First-principles data

- C20H14Br2 (P2_1/c, monoclinic): r2SCAN+rVV10 energy above hull (E_hull) 124 meV atom⁻¹, cohesive energy per atom 5.29 eV/atom, ρ 1.89 g/cc
- MnPd2Au (P4/mmm, tetragonal): r²SCAN unscreened Drude plasma frequency ħω_p 5.69 eV, smallest principal value of unscreened ħω_p 5.63 eV, total solar absorptance of an opaque surface 40 %, VLT (10 nm film) 14 %, spectral width of the hyperbolic regime 0.00 eV, average imaginary part of the interband relative permittivity (800–2500 nm) 15
- Cu4Ge2Se3S3 (Pmm2, orthorhombic), 1/1 superlattice: r²SCAN ρ 5.096 g/cc, mean distance to the closest neighbouring atom 2.299 Å, lattice parameter a 3.869 Å, lattice parameter b 11.40 Å, lattice constant c 5.413 Å, mean interatomic distance between selenium and its 4 nearest neighbouring atoms 2.414 Å
- Cu(111)/TaNi3(100): r2SCAN+rVV10 work of separation 4.38 J/m2, shortest distance across the interface 2.50 Å, contact potential -0.0816 eV
- crystalline Ru3Tl on an amorphous HfO2 substrate: r²SCAN (remark: a learned potential made the glass; this method failed its lab check) effective work function of the metal on the dielectric 4.505 eV
- MgZnO2 (P63mc): GGA-PBEsol volume 11.8 A^3/atom
- P-3m1 BaMg2P2(0001) on R-3m SmSI(0001): r2SCAN+rVV10 with HSE06 band edges (remark: 4f levels left out) band offset VBM(BaMg2P2) − VBM(SmSI) 2.36 eV, band offset CBM(BaMg2P2) − CBM(SmSI) 0.939 eV
- TaZr2Ru4Ge2Si2 (Immm, orthorhombic): GGA-PBEsol bulk elastic modulus 208 GPa
- MgIrTaO6 (P4_2nm, tetragonal), calculated at 300 K: r²SCAN a-axis κph within one 100 nm crystallite 5.7 W/mK, b-axis lattice thermal conductivity of a single 100 nm grain 5.7 W/mK, lattice thermal conductivity along the c axis within a single 100 nm grain 4.6 W/mK
- Mg3CoPd2In3 (P-62m): r²SCAN indium electric field gradient (Vzz) -9.35 ×10²¹ V/m², quadrupole asymmetry parameter for indium 0.29, abs(CQ) for In 175 MHz, highest NQR transition frequency for In 28.9 MHz
- Nb2GaC(0001)/Ca5P3O12F(0001): r2SCAN+rVV10 shortest distance across the interface 1.99 Å, interfacial dipole shift 1.53 eV
- Ti4Fe3Ni (Pmmm, orthorhombic): r²SCAN NN Ti–Fe separation 2.54 Å, NN Ti–Ni separation 2.59 Å
- C14H10BrN3 (Cc, monoclinic): r2SCAN+rVV10 valence-band separation Ev1 − Ev2 0.00 eV
- Ba3Ga2Ge4O14 (P321): r²SCAN mean Ba on-site force constant 111 N/m, mean Ga on-site force constant 384 N/m, mean Ge on-site force constant 506 N/m, mean O on-site force constant 245 N/m
- BaGaB4O8(OH)·H2O (P-1, triclinic): r²SCAN (remark: has imaginary modes) electronic dielectric constant 2.62, index of refraction (n) 1.62, birefringence 0.075, sub-bandgap reflectance 0.056, electronic polarizability αe 17.1 Å³ per formula unit, highest polar LO phonon frequency 3791 cm^-1
- LiBO2 (I-42d, tetragonal), O(i) defect, under the most favorable growth conditions for the defect: r2SCAN with HSE06 band edges formation energy (charge +2, Fermi level at VBM) 2.11 eV, formation energy (charge +1, Fermi level at VBM) 2.66 eV, formation energy (charge 0, Fermi level at VBM) 4.45 eV, formation energy (charge -1, Fermi level at VBM) 9.81 eV, formation energy (charge -2, Fermi level at VBM) 14.42 eV